delafossite LuAgO₂ (R3̄m) by r²SCAN -> density 8.31 g/cc, decomposition energy ΔEd (compound minus competing phases) -4 meV per atom, E_coh per atom 5.66 eV per atom
NaPbF₃ (Pnma) by r²SCAN -> density 6.36 g/cc, decomposition energy ΔEd (compound minus competing phases) 19 meV per atom, E_coh per atom 4.00 eV per atom
BaVO₃ (P6₃/mmc) by r²SCAN -> density 6.05 g/cc, decomposition energy ΔEd (compound minus competing phases) 56 meV per atom, E_coh per atom 6.02 eV per atom, DOS at the Fermi level 0.24 per eV per atom
BaSrTiF₆ (P2₁) by r2SCAN+U -> density 4.39 g/cc, decomposition energy ΔEd (compound minus competing phases) 45 meV per atom
Nb3Fe20B6 (Fm-3m) by r²SCAN -> density 7.77 g/cc, decomposition energy ΔEd (compound minus competing phases) 83 meV per atom, E_coh per atom 5.33 eV per atom, DOS at the Fermi level 0.54 per eV per atom
Sr3Y2Sb4 (I-4) by r²SCAN -> density 5.04 g/cc, decomposition energy ΔEd (compound minus competing phases) 101 meV per atom, E_coh per atom 3.87 eV per atom
Pd₂Al (C2/m) by r²SCAN -> density 9.054 g/cc, mean nearest-neighbor separation 2.502 Å, a 9.860 Å, lattice constant b 2.885 Å, c lattice constant 7.043 Å, ∠(a, c) of the conventional cell 118.6 ° [expt.: Pd2Al (Pnma): density 9.339 g/cm³ (X-ray)]
CuPd₃O₄ (Pmna) by r2SCAN+U -> density 7.70 g/cc
Ta₅Cu (P4/mmm) by r²SCAN -> density 15.78 g/cc, mean nearest-neighbor separation 2.790 Å, a 3.300 Å, c lattice constant 9.358 Å, average Ta-site bond length (14 nearest neighbors) 3.002 Å
cubic Laves phase LaOs₂ by r²SCAN (remark: elastically unstable) -> density 15 g/cc
AuTaWTe₅ (C2/m) by r2SCAN+rVV10 -> density 9.07 g/cc, decomposition energy ΔEd (compound minus competing phases) 93 meV per atom, E_coh per atom 4.26 eV per atom, DOS at the Fermi level 0.32 per eV per atom
Ca5Tl2Bi6 (Pbam) by r2SCAN+rVV10 -> density 7.52 g/cc, decomposition energy ΔEd (compound minus competing phases) 32 meV per atom, E_coh per atom 3.09 eV per atom, DOS at the Fermi level 0.17 per eV per atom
Cs₂SiSe₂S (C2/m) by r2SCAN+rVV10 -> density 3.80 g/cc, decomposition energy ΔEd (compound minus competing phases) -3 meV per atom, E_coh per atom 3.72 eV per atom
TeI2 (P42/mnm) by r2SCAN+rVV10 -> density 4.36 g/cc, decomposition energy ΔEd (compound minus competing phases) 143 meV per atom, E_coh per atom 1.77 eV per atom
Y₂Sc₂C (P3̄m1) by r²SCAN -> density 3.92 g/cc
SrInO₂(NO₂) (P1̄) by r²SCAN -> density 4.81 g/cc, decomposition energy ΔEd (compound minus competing phases) 84 meV per atom, E_coh per atom 4.57 eV per atom
YRuVO₆ (P1̄) by r²SCAN -> density 5.17 g/cc, decomposition energy ΔEd (compound minus competing phases) 121 meV per atom, E_coh per atom 6.04 eV per atom
ZnSnSbP (Cc) by r2SCAN+rVV10 -> density 5.30 g/cc, decomposition energy ΔEd (compound minus competing phases) 24 meV per atom, E_coh per atom 3.01 eV per atom
MgBe₅N₄ (R3m) by r²SCAN -> density 2.88 g/cc, decomposition energy ΔEd (compound minus competing phases) 62 meV per atom, E_coh per atom 5.14 eV per atom
CoHfO₃ (P6₃cm) by r2SCAN+U -> density 8.22 g/cc, decomposition energy ΔEd (compound minus competing phases) 24 meV per atom
YbPd₃ (Pm3̄m) by r²SCAN -> density 12.1 g/cc
TlCrTe₂ (P3̄m1) by r²SCAN -> density 7.29 g/cc, decomposition energy ΔEd (compound minus competing phases) -18 meV per atom, E_coh per atom 2.97 eV per atom, DOS at the Fermi level 0.14 per eV per atom
a-Si-Al-O-N (cation ratio Si:Al = 69:31, N/(N+O) = 0.28) by r2SCAN+rVV10 (remark: a learned potential made the glass) -> density 2.715 g/cc, tensile modulus 128.344 GPa, mean cation coordination number 4.056, average bond distance 1.712 Å, formation energy -2.419 eV per atom
V₂O₃F (Cmcm) by r2SCAN+U -> density 4.43 g/cc, decomposition energy ΔEd (compound minus competing phases) 3 meV per atom [expt.: V2O3F (rutile, P42/mnm): density 4.57 g/cm³ (X-ray density, X-ray cell)]
a-As–Te (35 at.% As and 65 at.% Te) by r2SCAN+rVV10 (remark: a learned potential made the glass) -> density 5.49 g/cc
Mn₃GaO₆ (Ia3̄) by r2SCAN+U -> density 5.29 g/cc, decomposition energy ΔEd (compound minus competing phases) -6 meV per atom
tungsten-silicon-phosphorus amorphous alloy (70 at.% W, 20 at.% Si and 10 at.% P) by r²SCAN (remark: a learned potential made the glass) -> density 15.031 g/cc, ⟨CN⟩ 11.877, average bond distance 2.780 Å, formation energy 0.122 eV per atom
a-Ta–Si–N (36 at.% Ta, 14 at.% Si and 50 at.% N) by r²SCAN (remark: a learned potential made the glass) -> density 9.98 g/cc
Y₄MgRh₃O₁₂ (P1̄) by r²SCAN -> density 6.44 g/cc
BiZrO4 (P-1) by r2SCAN+rVV10 -> density 7.73 g/cc, decomposition energy ΔEd (compound minus competing phases) 45 meV per atom, E_coh per atom 5.76 eV per atom
HfTiAsSb (P3m1), P3m1 order with 12% unlike pairs by r²SCAN -> density 8.482 g/cc, mean nearest-neighbor separation 2.695 Å, a 3.849 Å, c lattice constant 25.82 Å
YGaO₂ (R3̄m) by r²SCAN -> density 5.13 g/cc, decomposition energy ΔEd (compound minus competing phases) 117 meV per atom, E_coh per atom 5.92 eV per atom, DOS at the Fermi level 0.08 per eV per atom